Calculated properties

| compound | space group | method | result |
|---|---|---|---|
| BaNdCuO<sub>2</sub>(BO<sub>3</sub>) | P4bm | r²SCAN | cell volume V (Z = 2) 228.6 Å³ |
| Ga<sub>4</sub>Sb<sub>3</sub>P | P-43m | r²SCAN | unit cell volume (8 atoms) 212.0 Å³ |